Computed values

## NbMo₂In₉ (Fmmm)
PBEsol results
volume: 19.9 Å³/atom

## polar orthorhombic ZrO₂ (100)/cubic BaSe (100) junction
r²SCAN+rVV10 results
work of separation: 0.849 J/m²
shortest distance across: 2.56 Å
interface dipole: 1.51 eV

## Ba₂Ag₄GaSn₃ (P-4m2)
r2SCAN results
colour CIELAB (L*): 76
colour CIELAB (a*): 7
colour CIELAB (b*): 14
colour CIELAB (C*): 16

## CuAuInAlTe4 (I-4), temperature: 600, bands: hse06, carriers: electrons, doping: 19
strained cells' levels (r²SCAN, without spin-orbit coupling) results
electrons' deformation potential: 5.5 eV

## YZnIn₆ (P4/mmm)
r2SCAN results
electrons per atom (filled shells, In 5p): 2.0
band centre from the Fermi level (filled shells, In 5p): -3.29 eV

## Ba2Au4ZnSn3 (P-4m2)
r2SCAN results
electrons per atom (filled shells, Ba 5p): 6.0
band centre from the Fermi level (filled shells, Ba 5p): -13.71 eV
electrons per atom (filled shells, Au 5d): 9.7
band centre from the Fermi level (filled shells, Au 5d): -4.83 eV
electrons per atom (filled shells, Zn 3d): 10
band centre from the Fermi level (filled shells, Zn 3d): -7.56 eV

## (110) Ag₂CdSnTe₄ surface (I-42m), terminated by Ag₂Te₂ over CdSnTe₂, from the bulk band edges
r²SCAN+rVV10 results
surface electron affinity: 5.36 eV

## NiAs₂ (Pnnm), same cell size and shape as NiP₂
HSE06 results
calculated band gap: 0.00 eV
measured: unstrained NiAs2 (β, rammelsbergite, marcasite type, Pnnm): band gap = 0.05 eV (ceramic, thermal gap, approximate, from data at 400-500 K, resistivity vs temperature)